Crystal  Space group  Functional  ρλ along the worst axis [×10⁻¹⁶ Ω m²]
NiPd5Cu4  #123  r²SCAN  16.7
Ti2Cu2AuZn2  R-3m  r²SCAN  32.3